First-principles data

According to HSE06 + SOC, mobile electrons in In$_3$Y$_2$LaTe$_6$ (C2/m) has a Seebeck coefficient at 600 K (doping 1e+18 per cm³) of 28 μV/K, a Seebeck coefficient at 600 K (doping 1e+19 per cm³) of -354 μV/K, a Seebeck coefficient at 600 K (doping 1e+20 per cm³) of -260 μV/K and a Seebeck coefficient at 600 K (doping 1e+21 per cm³) of -91 μV/K.
According to HSE06 + SOC, mobile electrons in InMgAgF$_6$ (P4$_2$nm) has a Seebeck coefficient at 600 K (doping 1e+18 per cm³) of -500 μV/K, a Seebeck coefficient at 600 K (doping 1e+19 per cm³) of -304 μV/K and a Seebeck coefficient at 600 K (doping 1e+20 per cm³) of -129 μV/K.
At the HSE06 + SOC level, holes in MgZnSe2 (Pmn21) shows a Seebeck coefficient at 600 K (doping 1e+18 per cm³) of 640 μV/K, a Seebeck coefficient at 600 K (doping 1e+19 per cm³) of 442 μV/K, a Seebeck coefficient at 600 K (doping 1e+20 per cm³) of 251 μV/K and a Seebeck coefficient at 600 K (doping 1e+21 per cm³) of 95 μV/K.
According to r²SCAN + SOC, mobile electrons in AsSeS (C2/m) (remark: The undoped crystal's own electrons and holes change the coefficient by 10 μV/K or more up to 10¹⁹ per cm³ at 600 K and up to 10²⁰ at 900 K, and the second set's often at heavier doping and lower temperature too. Those values hang on the gap, and on giving electrons and holes the same relaxation time. r2SCAN usually makes a gap too narrow. HSE06 gives these bands a gap of 0.69 eV) has a Seebeck coefficient at 600 K (doping 1e+18 per cm³) of -72 μV/K, a Seebeck coefficient at 600 K (doping 1e+19 per cm³) of -257 μV/K, a Seebeck coefficient at 600 K (doping 1e+20 per cm³) of -148 μV/K and a Seebeck coefficient at 600 K (doping 1e+21 per cm³) of -54 μV/K.
According to r²SCAN + SOC, mobile electrons in beta-gallium(II) sulfide has a Seebeck coefficient at 600 K (doping 1e+18 per cm³) of -682 μV/K, a Seebeck coefficient at 600 K (doping 1e+19 per cm³) of -483 μV/K, a Seebeck coefficient at 600 K (doping 1e+20 per cm³) of -286 μV/K and a Seebeck coefficient at 600 K (doping 1e+21 per cm³) of -102 μV/K.
According to HSE06 + SOC, mobile electrons in phosphorus (P$\bar{3}$m1) has a Seebeck coefficient at 600 K (doping 1e+18 per cm³) of -611 μV/K, a Seebeck coefficient at 600 K (doping 1e+19 per cm³) of -416 μV/K, a Seebeck coefficient at 600 K (doping 1e+20 per cm³) of -229 μV/K and a Seebeck coefficient at 600 K (doping 1e+21 per cm³) of -95 μV/K.
According to r²SCAN + SOC, electrons in NbAs (I41md) (remark: The undoped crystal's own electrons and holes change the coefficient by 10 μV/K or more up to 10²⁰ per cm³ at 300 K, up to 10²¹ at 600 K and up to 10²¹ at 900 K, and the second set's often at heavier doping and lower temperature too. Those values hang on the overlap, and on giving electrons and holes the same relaxation time. r2SCAN can close a real gap. HSE06 gives these bands no gap) has a Seebeck coefficient at 600 K (doping 1e+18 per cm³) of -9 μV/K, a Seebeck coefficient at 600 K (doping 1e+19 per cm³) of -12 μV/K, a Seebeck coefficient at 600 K (doping 1e+20 per cm³) of -44 μV/K and a Seebeck coefficient at 600 K (doping 1e+21 per cm³) of -91 μV/K.
At the HSE06 + SOC level, p-type carriers in SnSrTe$_2$ (P4/mmm) shows a Seebeck coefficient at 600 K (doping 1e+18 per cm³) of 379 μV/K, a Seebeck coefficient at 600 K (doping 1e+19 per cm³) of 217 μV/K and a Seebeck coefficient at 600 K (doping 1e+20 per cm³) of 144 μV/K.
According to r²SCAN + SOC, p-type carriers in Re$_2$MgSr$_4$O$_{12}$ (R$\bar{3}$m) has a Seebeck coefficient at 600 K (doping 1e+18 per cm³) of 824 μV/K, a Seebeck coefficient at 600 K (doping 1e+19 per cm³) of 626 μV/K, a Seebeck coefficient at 600 K (doping 1e+20 per cm³) of 427 μV/K and a Seebeck coefficient at 600 K (doping 1e+21 per cm³) of 230 μV/K.
At the r²SCAN + SOC level, p-type carriers in zirconium titanate (I4$_1$/a) shows a Seebeck coefficient at 600 K (doping 1e+18 per cm³) of 786 μV/K, a Seebeck coefficient at 600 K (doping 1e+19 per cm³) of 588 μV/K, a Seebeck coefficient at 600 K (doping 1e+20 per cm³) of 392 μV/K and a Seebeck coefficient at 600 K (doping 1e+21 per cm³) of 210 μV/K.
At the r²SCAN + SOC level, p-type carriers in C12A7 (I$\bar{4}$) (remark: The holes are so heavy that they may hop rather than move in bands, which the calculation assumes) shows a Seebeck coefficient at 600 K (doping 1e+18 per cm³) of 729 μV/K, a Seebeck coefficient at 600 K (doping 1e+19 per cm³) of 530 μV/K and a Seebeck coefficient at 600 K (doping 1e+20 per cm³) of 330 μV/K.
At the HSE06 + SOC level, p-type carriers in Ca$_3$SrGe$_2$ (Pmc2$_1$) shows a Seebeck coefficient at 600 K (doping 1e+18 per cm³) of 568 μV/K, a Seebeck coefficient at 600 K (doping 1e+19 per cm³) of 372 μV/K, a Seebeck coefficient at 600 K (doping 1e+20 per cm³) of 186 μV/K and a Seebeck coefficient at 600 K (doping 1e+21 per cm³) of 65 μV/K.
According to r²SCAN + SOC, electrons in Sr2BiScO6 (P21/c) has a Seebeck coefficient at 600 K (doping 1e+18 per cm³) of -620 μV/K, a Seebeck coefficient at 600 K (doping 1e+19 per cm³) of -423 μV/K, a Seebeck coefficient at 600 K (doping 1e+20 per cm³) of -235 μV/K and a Seebeck coefficient at 600 K (doping 1e+21 per cm³) of -89 μV/K.
At the HSE06 + SOC level, mobile electrons in alpha-NaFeO2-type HfSrN$_2$ shows a Seebeck coefficient at 600 K (doping 1e+18 per cm³) of -552 μV/K, a Seebeck coefficient at 600 K (doping 1e+19 per cm³) of -355 μV/K, a Seebeck coefficient at 600 K (doping 1e+20 per cm³) of -170 μV/K and a Seebeck coefficient at 600 K (doping 1e+21 per cm³) of -49 μV/K.
According to HSE06 + SOC, p-type carriers in TiBaGeO$_5$ (C2/c) has a Seebeck coefficient at 600 K (doping 1e+18 per cm³) of 836 μV/K, a Seebeck coefficient at 600 K (doping 1e+19 per cm³) of 637 μV/K, a Seebeck coefficient at 600 K (doping 1e+20 per cm³) of 439 μV/K and a Seebeck coefficient at 600 K (doping 1e+21 per cm³) of 242 μV/K.